{"compound": "cadmium(II) sulfide", "space_group": "#160", "method": "DFT-r2SCAN", "unit-cell volume (hexagonal axes) [Å³]": 914.0, "number of atoms in the cell": 36, "volume per atom [Å³]": 25.39}